Sn3Ge3Se2S2Te2 [Cm]; DFT-LDA (remark: doubtful: it includes the strain energy of another functional's geometry); energy of mixing from Sn3Ge3Se4Te2 and Sn3Ge3S4Te2 in the Cm structure -3.906 meV/atom